Calculations on chalcopyrite zinc tin arsenide with r²SCAN+rVV10 yield a thermal expansion coefficient along the a axis at 300 K of 6.8 ppm/K, an αb (300 K) of 6.8 ppm/K and a coefficient of thermal expansion (CTE) in the c direction at 300 K of 5.9 ppm/K. With r²SCAN, we obtain for CrB-type NbB [Cmcm] a thermal expansion coefficient along the a axis at 300 K of 5.5 ppm/K, an αb (300 K) of 5.1 ppm/K and a coefficient of thermal expansion (CTE) in the c direction at 300 K of 4.4 ppm/K. In experiments on it, the linear thermal expansion coefficient is 12.9 10⁻⁶/K (300 to 1300 K) and the linear thermal expansion coefficient is 12.9 10⁻⁶/K (δ, CrB type). Calculations on Mn₃B₄ [Immm] with r²SCAN yield a thermal expansion coefficient along the a axis at 300 K of 6.1 ppm/K, an αb (300 K) of 9.9 ppm/K and a coefficient of thermal expansion (CTE) in the c direction at 300 K of 6.0 ppm/K.